Formula, Space group, Method, Unit cell volume [Å³], Number of atoms in the cell, Volume per atom [Å³]
PbZn3Se3Te, Pmm2, PBEsol, 217.9, 8, 27.24